Calculated properties

[r²SCAN] Ba2PdPt3 (R-3m): Vzz at the Ba nucleus = -1.65 ×10²¹ V/m², ηQ(Ba) = 0.00, Ba NQCC (absolute value) = 9.44 MHz, highest Ba NQR frequency = 4.72 MHz, Vzz at the Pd nucleus = -13.8 ×10²¹ V/m², ηQ(Pd) = 0.00
[r²SCAN] monoclinic Ti4Au3Zn2 (C2/m): E_form = -0.3 eV atom⁻¹